Calculated properties

ruthenium tantalum oxide (RuTaO₄) (space group C2/m, #12) / r²SCAN (remark: the magnetic order is undecided) / magnetic moment per formula unit: 0.00 μB